Computed values

At the r2SCAN + SOC level, C7H3ClN4 (P21/c) shows an energy separation of the spin-split valence bands of 0.00 meV, a linear-in-k valence-band spin-splitting parameter of 0.00 eV Å, a conduction band spin-splitting energy of 0.00 meV and a linear spin-splitting coefficient of the conduction band of 0.00 eV Å. At the r2SCAN+rVV10 level, ordered Cs0.5K0.5AuTe (P-3m1) shows a reflectance at 450 nm of 27 %, a reflectance at 550 nm of 23 %, a reflectance at 633 nm of 23 % and a reflectance at 650 nm of 23 %. According to r²SCAN, TaRuRh2 (P4/mmm) has a N(EF) with SOC of 0.76 per eV per atom and a SOC-corrected cohesive energy of 6.54 eV per atom. According to r2SCAN+rVV10, ScHCl2 (P63/mmc) has a Sc–H nearest-neighbor distance of 2.00 Å and a Sc–Cl nearest-neighbor distance of 2.62 Å. At the r2SCAN+U level, infinite-layer LaNiO2 shows an electronic density of states at the Fermi level N(EF) of 0.11 per eV per atom. At the HSE06 level, ordered Rb1.5Li0.5CeO3 (C2/m) shows a computed minimum vertical gap between the valence and conduction bands of 4.35 eV, a computed band-gap energy (incl. SOC) of 4.19 eV and a computed direct band gap with SOC of 4.24 eV. At the r²SCAN level, rock-salt ScSe (Fm-3m) (at 300 K) shows a frequency ω at which the normalized cumulative κL reaches 50% of 84 cm-1 and a frequency ω at which the normalized cumulative κL reaches 90% of 195 cm-1. According to r2SCAN with HSE06 band edges, a magnesium dopant on an indium site in luzonite-type In0.25Ga0.75N (reservoirs: phases into which the host would decompose) (remark: further charges may be stable) has a formation energy at the VBM for charge state 0 of 1.35 eV and a formation energy at the VBM for charge state -1 of 1.81 eV. At the PBEsol level, monoclinic Ag2CO3 (biaxially strained by +1.5% in the (010) plane) shows a strain energy per atom of 1.519 meV/atom and an average in-plane stress (tensile positive) of 1.292 GPa. At the r²SCAN level, Au3P11 (Cm) shows an upper limit of the phonon spectrum of 481 cm-1, a DOS-weighted average phonon frequency ωav of 256 cm-1, a first-moment Debye temperature of 491 K, a largest gap in the phonon spectrum of 7 cm-1, a zero-point vibrational energy (ZPVE) of 47.6 meV/atom and a specific heat capacity at constant volume cV (T = 298 K) of 0.321 J/(g K). At the r2SCAN+rVV10 level, C13H9AuCl3N (P-1) shows a N-site Vzz of 2.37 ×10²¹ V/m², a η of the EFG at N of 0.97, a N NQCC (absolute value) of 1.17 MHz and a position of the highest-frequency peak in the nitrogen NQR spectrum of 1.16 MHz. According to r2SCAN+U, V3O5F (Pm) has a K/μ of 2.14, a P-wave velocity VP of 8.50 km s⁻¹, a transverse sound velocity of 4.56 km s⁻¹, a Debye sound velocity vD of 5.09 km s⁻¹, a Debye temperature of 699 K and a κL,min of 2.1 W m-1 K-1. According to r2SCAN+rVV10, InTaS4 (P21/c) has a mass per unit volume of 5.46 g/cc, a formation energy with respect to competing phases of 38 meV/atom and an atomization energy per atom of 4.79 eV per atom. At the rev-vdW-DF2 level, Ba2AsPS6 (R3) shows a lowest zone-centre optic mode frequency (negative when imaginary) of -63.94 cm-1. According to HSE06, the arsenic–oxygen complex (As_C–O_C) in cubic diamond (C) (remark: As_C–O_C(-1) is lower with its parts further apart) has a pair binding energy (As_C^{×} + O_C′ ⇌ (As_C–O_C)′, positive = bound) of 5.41 eV. At the r²SCAN level, Ca2RhIrN2 (Pmmm) shows an interband ε2 at 3 eV of 11 and an interband ε2 at 5 eV of 3.9.